Simulation summary

Calculations on Ga3SSbTe5 [R3m, No. 160] with rev-vdW-DF2 yield a cell volume (hexagonal axes) of 804.3 Å³ and a number of atoms in the cell of 30.
With r²SCAN, we obtain for Al2Os [P6222, No. 180] a cell volume (Z = 3) of 124.6 Å³.